Computed values

With GGA-PBEsol, we obtain for BeGeOs [I4mm] a static dielectric constant κ of 38.6. Calculations on AgAlSSe [Cc] with r²SCAN yield a static dielectric constant κ of 8.1.